With r2SCAN+rVV10, we obtain for K₃Ag₂CdCl₉ (P-3m1) an interband ε2 (3 eV) of 0.06 and an interband ε2 (5 eV) of 0.98.
Calculations on Zr₅TaGe₄ (P4/m) (biaxially strained by +1% in the (001) plane) with GAM yield a volume of 18.9 Å³ per atom.
With optB88-vdW, we obtain for Nb₅SeO (Cmmm) a density of states within about 0.4 eV of the Fermi level of 0.721 states/eV per atom.
With r2SCAN, we obtain for CaHfZrN₃ (P3m1) a shear modulus of 152 GPa and a Young's modulus of 365 GPa.